DFT results

Formula	Symmetry	Method	Result
GaZr4Sb	P4/mcc	r²SCAN	cell volume V 258.7 Å³; number of formula units Z 2
Ga3B5N6Sb2	Pm	rev-vdW-DF2	cell volume V 213.8 Å³; number of atoms in the cell 16